| crystal | space group | case | method | remark | result | measured |
|---|---|---|---|---|---|---|
| hexagonal NbB2 | - | 600 K | r2SCAN | metallic, and in good metals electrons carry most of the heat; by r2SCAN, their part is 74 W/(m K) at 300 K; the lattice part leaves out scattering by electrons, so may be too high | lattice thermal conductivity 29 W/(m K); isotopically pure lattice thermal conductivity 31 W/(m K); lattice thermal conductivity in 100 nm grains 19 W/(m K); lattice thermal diffusivity 7.3 mm²/s; isochoric heat capacity 3.96 MJ/(m³ K); heat capacity weighted anharmonic linewidth percent of frequency 1.1 | - |
| L21 GaTaRu2 | - | - | r2SCAN | - | states at the Fermi level per eV per atom of its element (Ru 4d) 0.009; states at the Fermi level per eV per atom of its element (Ta 5d) 0.042; states at the Fermi level per eV per atom of its element (Ga 4s) 0.00; states at the Fermi level per eV per atom of its element (Ga 4p) 0.001 | - |
| Co3Cu2Ga8 | Cmmm | - | r2SCAN | - | resistivity times mean free path along worst axis 15.9 ×10⁻¹⁶ Ω m² | - |
| Cs2Np2S5 | Cmce | - | r2SCAN+rVV10 | - | electrons per atom (filled shells, Cs 5p) 5.9; electrons per atom (filled shells, Np 6d) 2.3; electrons per atom (filled shells, Np 5f) 3.9; electrons per atom (filled shells, S 3p) 4.6 | - |
| WZn2MgO6 | R3, no. 146 | - | r2SCAN | - | vibrational free energy (50 K) 66 meV/atom; vibrational free energy (100 K) 64 meV/atom; vibrational free energy (200 K) 55 meV/atom; vibrational free energy (298 K) 38 meV/atom; vibrational free energy (600 K) -51 meV/atom; vibrational free energy (1000 K) -223 meV/atom | - |
| Al3RhZr3Si2 | P-62m, no. 189 | - | r2SCAN | - | mean Bader basin volume (Zr) 14.8 Å³; mean Bader basin volume (Rh) 29.8 Å³; mean Bader basin volume (Al) 8.6 Å³; mean Bader basin volume (Si) 25.7 Å³ | - |
| tetragonal MnIr (112)/orthorhombic Ta3N5 (001) stack | - | - | r2SCAN+rVV10 | this method failed a lab check: work of separation | work of separation 2.78 J/m² | - |
| MgBa3Ge2 | Ibam, no. 72 | - | r2SCAN | - | energy above hull 74 meV/atom; cohesive energy 3.16 eV/atom; density 4.57 g/cm³ | - |
| Rh3V | Pm-3m, no. 221 | copper at the vanadium position, 1 out of 8 | r2SCAN+SOC | - | substitution energy 1.76 eV | - |
| RuCoNb | C2/m, no. 12 | - | r2SCAN | - | formation energy -0.10 eV per atom | - |
| Ga4In2Ca3 | C2/m, no. 12 | - | r2SCAN | - | absorption of a small sphere in water (400 to 700 nm) 13 μm²/μm³; absorption of a small sphere in water (700 to 1350 nm) 4.2 μm²/μm³ | - |
| Li2CaHfF8 | I-4 | - | r2SCAN | - | shear modulus 32.7 GPa; Young's modulus 86.6 GPa; Poisson ratio 0.33; density 4.70 g/cm³; hydrostatic bulk modulus 82.6 GPa; universal anisotropy index 0.81 | - |
| Sc5SiS4(001) surface | I4/m, no. 87 | Sc5SiS4-terminated, with Sc5SiS4 beneath | r2SCAN | - | outer atoms move out from slab middle (Sc) -0.17 Å; outer atoms move out from slab middle (Si) 0.26 Å; outer atoms move out from slab middle (S) 0.07 Å | - |
| MnCsBr3 | P63/mmc, no. 194 | - | r2SCAN+U+rVV10 | - | energy above hull 0.0 meV/atom; density 4.45 g/cm³ | density 4.33 g/cm³ (CsNiCl3 type, X-ray density) |
| TlTaF6 | R-3m | - | QSGW | - | calculated smallest direct gap 10.35 eV | - |
| Ru3AlGe2 | Cmmm | - | r2SCAN | - | quadrupole coupling size (Ge) 6.55 MHz; highest NQR line (Ge) 1.09 MHz | - |
| GeO2 | P21/c, no. 14 | lattice fixed to that of TiO2 | PBEsol | - | lowest optical phonon at the zone centre (negative if imaginary) 63.42 cm⁻¹ | - |
| Li4AlOsO6 | C2 | - | r2SCAN | - | electrons per atom (filled shells, Al 3p) 0.6; band centre from the valence band top (filled shells, Al 3p) -5.26 eV; electrons per atom (filled shells, Os 5d) 5.3; band centre from the valence band top (filled shells, Os 5d) -4.41 eV; electrons per atom (filled shells, O 2p) 5.1; band centre from the valence band top (filled shells, O 2p) -3.71 eV | - |
| FeCu4Ge2S7 | C2, no. 5 | - | r2SCAN | - | energy above hull 0.0 meV/atom; cohesive energy 3.93 eV/atom; density 4.40 g/cm³ | density 4.35 g/cm³ (monoclinic, X-ray density) |
| HgCs | Pm-3m, no. 221 | - | HSE06 | - | volume 51.9 Å³ per atom | - |
| CuAu(101) on Al-ended LiAlO2(101) (γ-LiAlO2 structure) | - | - | r2SCAN+rVV10 | - | spacing 1.79 Å | - |
| Li2Al2Si4O11(OH)2·H2O | P1 | - | r2SCAN | - | elastic constant (C44) 43.2 GPa; elastic constant (C55) 42.0 GPa; elastic constant (C66) 19.8 GPa; elastic constant (C14) -2.9 GPa; elastic constant (C15) -0.8 GPa; elastic constant (C16) -6.0 GPa | - |
| ZnBi2O4 | C2/m, no. 12 | mobile electrons | HSE06 with spin–orbit coupling | - | highest power factor over relaxation time (300 K) 5.3 ×10¹⁰ W/(m K² s); highest power factor over relaxation time (600 K) 15 ×10¹⁰ W/(m K² s); highest power factor over relaxation time (900 K) 27 ×10¹⁰ W/(m K² s) | - |
| La2GeSe | P4/mmm | (110) surface | the study of adsorption in HSE06 (starting from r2SCAN+rVV10's structures) | - | adsorption energy of O by HSE06 -0.97 eV; adsorption energy of S by HSE06 -1.89 eV; adsorption energy of O less that of S by HSE06 0.91 eV | - |